We ran optB88-vdW on La2FeAl3 (R-3m) (remark: another spin order may be lower) and found that its magnetic moment is 2.22 μB per formula unit. When Mn4Co8Ga3Al (R-3m) is calculated with r2SCAN meta-GGA, the net magnetisation per formula unit is 0.01 μB. When RbTl2GaF6 (Fm-3m) is calculated with r2SCAN meta-GGA, the total spin moment is 0.00 μB per formula unit. We ran DFT-LDA on Fe2 Ni1 (Cmme, No. 67) (remark: another spin order may be lower) and found that its net moment per formula unit is 4.81 μB.